| formula | symmetry | case | functional | result | measured |
|---|---|---|---|---|---|
| B1 MgO | - | +3.38% shear strain between [001] and [110] | PBEsol on HSE06 bands+SOC | electron mobility at 300 K (mean over directions) 292.2 cm²/(V s) | unstrained MgO (rocksalt, Fm-3m): electron mobility 10 cm²/(V s) (300 K, Hall mobility) |
| HfPtSi | F-43m | +1.5% biaxial strain in the (111) plane | PBEsol on HSE06 bands+SOC | electron mobility at 300 K (mean over directions) 52.40 cm²/(V s); electron mobility at 300 K (in the strained plane, on average) 55.36 cm²/(V s); electron mobility at 300 K (normal to the strained plane) 46.47 cm²/(V s); hole mobility at 300 K (mean over directions) 206.5 cm²/(V s); hole mobility at 300 K (in the strained plane, on average) 130.9 cm²/(V s); hole mobility at 300 K (normal to the strained plane) 357.7 cm²/(V s) | - |
| 2H-SnS2 | #164 | at 1.5 GPa | PBEsol on HSE06 bands+SOC | electron mobility at 300 K (mean over directions) 108.3 cm²/(V s); electron mobility at 300 K (in the basal plane) 105.2 cm²/(V s); electron mobility at 300 K (along c) 114.3 cm²/(V s); hole mobility at 300 K (mean over directions) 29.85 cm²/(V s); hole mobility at 300 K (in the basal plane) 10.25 cm²/(V s); hole mobility at 300 K (along c) 69.06 cm²/(V s) | SnS2 (P-3m1): electron mobility 18 cm²/(V s) (Hall mobility, n-type); SnS2 (P-3m1) at ambient pressure: electron mobility 50 cm²/(V s) (single crystal) |
| zincblende CdTe | - | - | PBEsol on HSE06 bands+SOC | electron mobility at 300 K (mean over directions) 1282 cm²/(V s); hole mobility at 300 K (mean over directions) 101.7 cm²/(V s) | electron mobility 1050 cm²/(V s) (300 K, undoped), hole mobility 100 cm²/(V s) (maximum value) |